First-principles data

rutile MoO2, Mo 3d5/2 level
functional: r²SCAN+U
BE relative to E_F: 229.15 eV

LiNiVO4 (Imma, #74)
functional: r²SCAN+U
mean sound velocity (Debye average): 4.50 km/s
maximum speed of sound in any direction: 7.91 km/s
slowest speed of sound in any crystal direction: 3.60 km/s
polycrystalline acoustic impedance: 32.0 MRayl
Cahill's glass limit of the phonon thermal conductivity at 300 K: 1.44 W/m·K

Li2ScPuTe4 (P2/m, #10)
functional: HSE
calculated band gap: 1.31 eV

Tl9ThTe6 (I4/m, #87)
functional: r²SCAN+rVV10
DOS at the Fermi level: 0.41 per eV per atom